Q: What does DD-r2SCANH with spin-orbit coupling give for Rb4SnO4 (P212121, orthorhombic)?
A: The difference between the lowest direct and fundamental band gaps (E_dir − Eg) in DD-r2SCANH is 0.05 eV.

Q: What does HISS+SOC give for MgHf2Ti (P4/mmm, tetragonal)?
A: The softest optical mode frequency at q = 0 (negative if unstable) is 83.04 cm^-1.

Task: estimate the HSE result for orthorhombic praseodymium gallate.
Answer: formation energy -2.74 eV atom⁻¹

Task: estimate the r²SCAN result for CuU3O10 (P-1, triclinic).
Answer: hole mass 8° off the a-axis 2.7 m_0 and mh* (11° from b*) 9.0 m_0

Task: estimate the r²SCAN result for HfTiN2 (P4/mmm).
Answer: shear modulus 181 GPa, elastic modulus (E) 448 GPa, lateral contraction ratio ν 0.24, theoretical density 9.90 g cm⁻³, bulk modulus B 283 GPa and universal anisotropy 0.27

Task: estimate the r2SCAN with HSE06's shift result for amorphous germanium-arsenic-selenium (19 at.% Ge, 40 at.% As and 41 at.% Se) (remark: a learned potential made the glass).
Answer: refractive index (1550 nm) 3.011

Q: What does r²SCAN give for VCrRh (P4/nmm, tetragonal)?
A: The interband contribution to ε2 at 0.5 eV is 49, the interband contribution to ε2 at 0.75 eV is 59, the interband contribution to ε2 at 1 eV is 42, the interband contribution to ε2 at 1.25 eV is 39, the interband contribution to ε2 at 1.5 eV is 37 and the interband contribution to ε2 at 2 eV is 36.

Task: estimate the r2SCAN+U result for CdV3O7 (Pnma).
Answer: spin splitting between the valence band edges 1.92 eV and energy separation between the spin-up and spin-down conduction band minima 0.63 eV

Q: What does r2SCAN+rVV10 give for a-Si23.8P5.4Mg4.8O66 (remark: a learned potential made the glass)?
A: The harmonic phonon specific heat at 500 K is 0.977 J/g·K and the harmonic phonon specific heat at 600 K is 1.04 J/g·K.

Task: estimate the SevenNet-l3i5 (machine-learned potential) result for NbNi2Si3 (P-4m2, tetragonal) (lattice fixed to that of VNi2Si3).
Answer: softest optical mode frequency at q = 0 (negative if unstable) 144.9 cm^-1

Task: estimate the HSE result for Nb incorporated on the W site in a-WO3 (remark: this method failed its lab check; a learned potential made the glass; the carrier often lies away from the defect).
Answer: standard deviation of the (-1/-2) trap level above EV among sites 0.22 eV, standard deviation of the (-2/-3) trap level above EV among sites 0.14 eV and standard deviation of the (-1/-3) trap level above EV among sites 0.17 eV

Task: estimate the r²SCAN result for Th4GeAs3 (Cmmm, orthorhombic).
Answer: minimum over directions of the r2SCAN phonon-limited resistivity ρ at room temperature 18.29 μΩ-cm, resistivity anisotropy ρ_max/ρ_min (r2SCAN) 1.04, electron-phonon resistivity at 77 K in the Ziman approximation 3.39 μΩ-cm, temperature coefficient of the phonon-limited resistivity at room temperature in r2SCAN 0.352 % per K, Drude mean free time of electrons at room temperature from the r2SCAN functional 12.7 fs and r2SCAN plasma frequency 4.56 eV

Q: What does r²SCAN give for the WIr3(111) surface (Pm-3m, cubic) (4.5 Å thick film)?
A: The E_vac − EF is 5.28 eV.

Task: estimate the r²SCAN result for Y2ZnRhO6 (P21/c, monoclinic).
Answer: mean phonon frequency ⟨ω⟩ for Y atoms 171 cm^-1, mean phonon frequency ⟨ω⟩ for Zn atoms 183 cm^-1, mean phonon frequency ⟨ω⟩ for Rh atoms 260 cm^-1 and mean phonon frequency ⟨ω⟩ for O atoms 412 cm^-1

Q: What does r²SCAN give for Ti2Ni-type Hf2Rh?
A: The unscreened intraband plasma energy is 2.22 eV, the position of the lowest plasmon resonance is 15.37 eV, the αs (opaque sample) is 45 %, the fraction of daylight transmitted by a 10-nm-thick film is 24 % and the average interband contribution to Im(ε) in the 800–2500 nm range is 39.

Q: What does r²SCAN give for Mn4AlSi3 (R3, rhombohedral)?
A: The shear modulus is 83 GPa and the elastic modulus (E) is 213 GPa.